Task: estimate the DFT (r2SCAN) result for LiCa₂Ir [Fm-3m, #225].
Answer: total magnetic moment per atom 0.00 Bohr magnetons per atom